Simulation summary

| formula | space group | theory | result |
|---|---|---|---|
| scandium carbodiimide | #167 | r2SCAN | elastic constant C11 92.6 GPa; elastic constant C12 51.0 GPa; elastic constant C13 71.6 GPa; elastic constant C33 366 GPa; elastic constant C44 24.2 GPa; elastic constant C14 1.9 GPa |
| C6H11Cl13N2Zn6 | C2 | r2SCAN+rVV10 | elastic constant C46 -0.1 GPa |
| InSb(P2O7)2 | #33 | r2SCAN | elastic constant C44 44.8 GPa; elastic constant C55 45.9 GPa; elastic constant C66 40.4 GPa |
| Sr2Cu(BO3)2 | #12 | r2SCAN | elastic constant C46 -9.3 GPa |
| Pd2AuAl2 | #127 | r2SCAN | elastic constant C11 214 GPa; elastic constant C12 130 GPa; elastic constant C13 125 GPa; elastic constant C33 201 GPa; elastic constant C44 56.9 GPa; elastic constant C66 47.3 GPa |
| Zn2SiO4 | R-3 | r2SCAN | elastic constant C15 -0.6 GPa |
| LuFe2O4 | #12 | r2SCAN+U | elastic constant C46 -5.6 GPa |
| Cs2UO2Br4 | P21/c | r2SCAN+rVV10 | elastic constant C44 8.2 GPa; elastic constant C55 6.3 GPa; elastic constant C66 4.2 GPa; elastic constant C15 0.3 GPa; elastic constant C25 0.6 GPa; elastic constant C35 0.1 GPa |